Computed values

At the HSE06 + spin-orbit coupling level, the Al0.4375Ga0.5625As0.4375P0.5625–In0.1875Al0.8125As0.4375P0.5625 heterointerface, pseudomorphic on GaAs(001) shows a valence-band offset (Al0.4375Ga0.5625As0.4375P0.5625 minus In0.1875Al0.8125As0.4375P0.5625) of 0.294 eV, a theoretical energy gap of Al0.4375Ga0.5625As0.4375P0.5625 of 1.841 eV and a theoretical energy gap of In0.1875Al0.8125As0.4375P0.5625 of 2.006 eV.
At the r2SCAN+U level, LuNpO3 (Pnma) shows an E_form of -3.66 eV/atom.
According to r2SCAN+rVV10, ZnAl2O4 (100)/monoclinic Al2O3 (100) has a work of separation (WoS) of 1.33 J/m², a smallest cross-interface atomic separation of 1.80 Å and an interface dipole (ID) of -0.910 eV.
According to DFT-r2SCAN, MgO (Ibam) has a B_0 of 128 GPa. As measured, MgO (periclase, Fm-3m) has a bulk modulus of 163 GPa (adiabatic).
At the DFT-r2SCAN level, Tb4RhCd (F-43m) (remark: metallic, and in good metals electrons carry most of the heat) shows a ratio of bulk modulus to shear modulus of 2.15, a P-wave velocity V_P of 3.35 km/s, a shear sound velocity of 1.80 km/s, an average acoustic velocity of 2.00 km/s, a T_D of 201 K and a glass limit of κ_lat of 0.44 W/m·K.
At the TASK level, BaCdOPo (P6_3mc) ((10-10)-plane biaxial strain: +1.5%) shows a theoretical electronic band gap of 1.97 eV.
At the r2SCAN+U+rVV10 shifted to the HSE06 gap level, Cs2CaCrI6 (C2/m) shows a theoretical offset of the absorption onset above the band gap of 0.10 eV, a lowest photon energy with direct absorption coefficient α_dir ≥ 10 μm⁻¹ of 5.14 eV, an absorption coefficient at 589 nm from direct transitions of 0.00 per μm and an ideal solar cell efficiency for a 0.5 μm thick absorber with direct absorption only of 7.5 %.
At the r2SCAN+rVV10 with HSE06 band edges level, a Rh2P (100)/cubic CdS (100) Schottky contact (remark: this method failed a lab check: a barrier's change between two metals on one substrate) shows a Schottky barrier height for electrons of 0.0453 eV and a Schottky barrier height for holes of 2.06 eV.
According to DFT-r2SCAN, a (11-20) surface slab of ScCu4P2 (slab thickness of about 8 Å, indexed in the ordered cell, Cu atoms nearest the surface replaced with Au) has a DOS within ~0.2 eV of E_F of 0.269 states/eV per atom.
According to DFT-r2SCAN, the (001) facet of wolframite-type iron vanadate (P2/c) (film thickness 9.5 Å) (remark: not the ground state; doubtful: it includes the strain energy of another functional's geometry) has a surface energy per unit area of 1.04 J/m².
According to DFT-r2SCAN, ZrRu2N (P4/nmm) has a theoretical electronic band gap of 0.00 eV.
At the DFT-r2SCAN level, MgZnGa2 (Pnma) shows an imaginary part of the interband dielectric function at 0.5 eV of 65, an imaginary part of the interband dielectric function at 0.75 eV of 55, an imaginary part of the interband dielectric function at 1 eV of 64, an imaginary part of the interband dielectric function at 1.25 eV of 59, an imaginary part of the interband dielectric function at 1.5 eV of 61 and an imaginary part of the interband dielectric function at 2 eV of 50.
At the DFT-r2SCAN level, Ir3PtCu2B3 (Amm2) shows an electronic DOS at the Fermi energy of 0.23 per eV per atom.
At the DFT-r2SCAN level, MgAg2Ge (P4/mmm) shows an E_form of -0.03 eV/atom.
According to DFT-r2SCAN, PbCdSn2Se4 (P2/m) has a B_0 of 56 GPa.
At the r2SCAN+U level, Ba2CrHfO6 (I4/mmm) shows a largest local spin moment inside an integration sphere of 1.70 μB.